Cs2HgU2Te6 (space group C2/m, #12)
functional: r2SCAN+rVV10
energy above hull: 87 meV/atom
cohesive energy: 3.58 eV/atom
density: 5.98 g/cm³
formation energy with spin-orbit coupling: -0.925 eV/atom

YCrMoO6 (space group P-31c, #163)
functional: r2SCAN+U
energy above hull: 47 meV/atom
density: 5.08 g/cm³

WMoSe2S2 (space group P-6m2)
functional: r2SCAN+rVV10
energy above hull: 44 meV/atom
cohesive energy: 5.12 eV/atom
density: 7.19 g/cm³
formation energy with spin-orbit coupling: -0.778 eV/atom

RaGdCuSe3 (space group Cmcm, #63)
functional: r2SCAN+rVV10
energy above hull: 0.0 meV/atom
cohesive energy: 4.83 eV/atom
density: 7.09 g/cm³
formation energy with spin-orbit coupling: -1.798 eV/atom

K4PbCl6 (space group R-3c, #167)
functional: r2SCAN+rVV10
energy above hull: 32 meV/atom
cohesive energy: 3.37 eV/atom
density: 2.91 g/cm³
formation energy with spin-orbit coupling: -2.015 eV/atom

Fr4PdSi2O7 (space group P-1, #2)
functional: r²SCAN
energy above hull: 0.0 meV/atom
density: 6.23 g/cm³
formation energy with spin-orbit coupling: -2.181 eV/atom

Rb2KHTe (space group P4/mmm, #123)
functional: r2SCAN+rVV10
energy above hull: 8 meV/atom
cohesive energy: 2.35 eV/atom
density: 3.44 g/cm³
formation energy with spin-orbit coupling: -0.858 eV/atom

RbYS2 (space group R-3m)
functional: r2SCAN+rVV10
energy above hull: 0.0 meV/atom
cohesive energy: 5.01 eV/atom
density: 3.67 g/cm³

Tl4Sc3NpSe8 (space group R-3m, #166)
functional: r2SCAN+rVV10
energy above hull: 15 meV/atom
cohesive energy: 4.46 eV/atom
density: 7.07 g/cm³

LaIrH6 (space group R-3m, #166)
functional: r²SCAN
energy above hull: 102 meV/atom
cohesive energy: 3.64 eV/atom
density: 7.22 g/cm³
formation energy with spin-orbit coupling: -0.510 eV/atom

Ca2MnIrO6 (space group P21/m)
functional: r2SCAN+U
energy above hull: 33 meV/atom
density: 6.18 g/cm³
formation energy with spin-orbit coupling: -2.254 eV/atom

Na3Tb2DyTe6 (space group C2/m)
functional: r2SCAN+rVV10
remark: 4f levels left out
energy above hull: 0.0 meV/atom
density: 5.85 g/cm³
formation energy with spin-orbit coupling: -1.558 eV/atom

C15H13N3O4 (space group P21, #4)
functional: r2SCAN+rVV10
energy above hull: 341 meV/atom
cohesive energy: 5.02 eV/atom
density: 1.51 g/cm³

PaICl (space group C2/m, #12)
functional: r2SCAN+rVV10
energy above hull: 72 meV/atom
cohesive energy: 4.61 eV/atom
density: 7.45 g/cm³
formation energy with spin-orbit coupling: -1.391 eV/atom

BaH2Cl4 (space group Fddd, #70)
functional: r2SCAN+rVV10
energy above hull: 56 meV/atom
cohesive energy: 3.34 eV/atom
density: 2.69 g/cm³

CuPdScO4 (space group Imma, #74)
functional: r²SCAN
energy above hull: 123 meV/atom
cohesive energy: 5.03 eV/atom
density: 5.76 g/cm³